Computed values

r2SCAN+rVV10 predicts that amorphous Zn23.1Ge12.8Mg3.9Ga3O57.2 (remark: a learned potential made the glass; this method failed its lab check; its conductivities tend to be low) has a thermal conductivity (Allen-Feldman, 600 K) of 0.851 W/m·K.
r2SCAN+rVV10 gives amorphous Hf25.3Si6.2Mg2.7O65.8 (remark: a learned potential made the glass; this method failed its lab check; its conductivities tend to be low) a thermal conductivity (Allen-Feldman, 600 K) of 0.869 W/m·K.
r2SCAN+rVV10 predicts that amorphous Nb23.5Ga4.5Si2.1O69.8 (remark: a learned potential made the glass; this method failed its lab check; its conductivities tend to be low) has a thermal conductivity (Allen-Feldman, 600 K) of 0.870 W/m·K.
r2SCAN+rVV10 predicts that amorphous Ge74Bi20Al6 oxide (remark: a learned potential made the glass; this method failed its lab check; its conductivities tend to be low) has a thermal conductivity (Allen-Feldman, 100 K) of 0.301 W/m·K, a thermal conductivity (Allen-Feldman, 150 K) of 0.381 W/m·K, a thermal conductivity (Allen-Feldman, 200 K) of 0.432 W/m·K, a thermal conductivity (Allen-Feldman, 250 K) of 0.467 W/m·K, a thermal conductivity (Allen-Feldman, 400 K) of 0.527 W/m·K and a thermal conductivity (Allen-Feldman, 500 K) of 0.548 W/m·K.
r2SCAN+rVV10 predicts that amorphous In18.6Ge9.5Si8.4O63.6 (remark: a learned potential made the glass; this method failed its lab check; its conductivities tend to be low) has a thermal conductivity (Allen-Feldman, 600 K) of 0.691 W/m·K.
r2SCAN+rVV10 predicts that amorphous Si26.7Ca9.8Al4.5O37.2N21.8 (remark: a learned potential made the glass; this method failed its lab check; its conductivities tend to be low) has a thermal conductivity (Allen-Feldman, 100 K) of 0.451 W/m·K, a thermal conductivity (Allen-Feldman, 150 K) of 0.662 W/m·K, a thermal conductivity (Allen-Feldman, 200 K) of 0.812 W/m·K, a thermal conductivity (Allen-Feldman, 250 K) of 0.920 W/m·K, a thermal conductivity (Allen-Feldman, 400 K) of 1.11 W/m·K and a thermal conductivity (Allen-Feldman, 500 K) of 1.17 W/m·K.
r2SCAN+rVV10 gives amorphous Zr26.3Si7O66.7 (remark: a learned potential made the glass; this method failed its lab check; its conductivities tend to be low) a thermal conductivity (Allen-Feldman, 600 K) of 1.10 W/m·K.
r2SCAN+rVV10 predicts that amorphous Ta72Si28 oxide (remark: a learned potential made the glass; this method failed its lab check; its conductivities tend to be low) has a thermal conductivity (Allen-Feldman, 100 K) of 0.327 W/m·K, a thermal conductivity (Allen-Feldman, 150 K) of 0.431 W/m·K, a thermal conductivity (Allen-Feldman, 200 K) of 0.504 W/m·K, a thermal conductivity (Allen-Feldman, 250 K) of 0.560 W/m·K, a thermal conductivity (Allen-Feldman, 400 K) of 0.664 W/m·K and a thermal conductivity (Allen-Feldman, 500 K) of 0.702 W/m·K.
r2SCAN+rVV10 predicts that amorphous tin-germanium-selenium (12 at.% Sn, 16 at.% Ge and 72 at.% Se) (remark: a learned potential made the glass; this method failed its lab check; its conductivities tend to be low) has a thermal conductivity (Allen-Feldman, 600 K) of 0.137 W/m·K.
r2SCAN+rVV10 gives amorphous germanium-tellurium-selenium (6 at.% Ge, 34 at.% Te and 60 at.% Se) (remark: a learned potential made the glass; this method failed its lab check; its conductivities tend to be low) a thermal conductivity (Allen-Feldman, 600 K) of 0.133 W/m·K.
r2SCAN+rVV10 gives amorphous Ti17.1Al14.3Hf4.3O64.3 (remark: a learned potential made the glass; this method failed its lab check; its conductivities tend to be low) a thermal conductivity (Allen-Feldman, 100 K) of 0.474 W/m·K, a thermal conductivity (Allen-Feldman, 150 K) of 0.722 W/m·K, a thermal conductivity (Allen-Feldman, 200 K) of 0.911 W/m·K, a thermal conductivity (Allen-Feldman, 250 K) of 1.05 W/m·K, a thermal conductivity (Allen-Feldman, 400 K) of 1.28 W/m·K and a thermal conductivity (Allen-Feldman, 500 K) of 1.36 W/m·K.
r2SCAN+rVV10 predicts that amorphous germanium-arsenic-selenium (32 at.% Ge, 13 at.% As and 55 at.% Se) (remark: a learned potential made the glass; this method failed its lab check; its conductivities tend to be low) has a thermal conductivity (Allen-Feldman, 100 K) of 0.143 W/m·K, a thermal conductivity (Allen-Feldman, 150 K) of 0.154 W/m·K, a thermal conductivity (Allen-Feldman, 200 K) of 0.158 W/m·K, a thermal conductivity (Allen-Feldman, 250 K) of 0.160 W/m·K, a thermal conductivity (Allen-Feldman, 400 K) of 0.163 W/m·K and a thermal conductivity (Allen-Feldman, 500 K) of 0.164 W/m·K.
r2SCAN+rVV10 predicts that amorphous germanium-tellurium (24 at.% Ge and 76 at.% Te) (remark: a learned potential made the glass; this method failed its lab check; its conductivities tend to be low) has a thermal conductivity (Allen-Feldman, 600 K) of 0.124 W/m·K.
r2SCAN+rVV10 predicts that amorphous Zr19.1Nb12.2O68.7 (remark: a learned potential made the glass; this method failed its lab check; its conductivities tend to be low) has a thermal conductivity (Allen-Feldman, 600 K) of 1.14 W/m·K.
r2SCAN+rVV10 gives amorphous Zr15Si10.1Y9.8O65 (remark: a learned potential made the glass; this method failed its lab check; its conductivities tend to be low) a thermal conductivity (Allen-Feldman, 600 K) of 0.985 W/m·K.
r2SCAN+rVV10 gives amorphous SiC0.167N0.115 (2.483 g/cc) (remark: a learned potential made the glass; this method failed its lab check; its conductivities tend to be low) a thermal conductivity (Allen-Feldman, 600 K) of 0.848 W/m·K.
r2SCAN+rVV10 predicts that amorphous Sb25As5Te45S25 (remark: a learned potential made the glass; this method failed its lab check; its conductivities tend to be low) has a thermal conductivity (Allen-Feldman, 600 K) of 0.154 W/m·K.
r2SCAN+rVV10 gives amorphous silicon-antimony-tellurium (13 at.% Si, 32 at.% Sb and 55 at.% Te) (remark: a learned potential made the glass; this method failed its lab check; its conductivities tend to be low) a thermal conductivity (Allen-Feldman, 100 K) of 0.124 W/m·K, a thermal conductivity (Allen-Feldman, 150 K) of 0.128 W/m·K, a thermal conductivity (Allen-Feldman, 200 K) of 0.130 W/m·K, a thermal conductivity (Allen-Feldman, 250 K) of 0.131 W/m·K, a thermal conductivity (Allen-Feldman, 400 K) of 0.132 W/m·K and a thermal conductivity (Allen-Feldman, 500 K) of 0.133 W/m·K.
r2SCAN+rVV10 predicts that amorphous indium-germanium-tellurium-selenium (13 at.% In, 48 at.% Ge, 12 at.% Te and 27 at.% Se) (remark: a learned potential made the glass; this method failed its lab check; its conductivities tend to be low) has a thermal conductivity (Allen-Feldman, 600 K) of 0.212 W/m·K.